Crystal, Space group, Functional, V/N [Å3/atom]
MoSb, P-6m2, DFT (r2SCAN), 20
GeTaS2, P63/mmc, optB86b-vdW, 19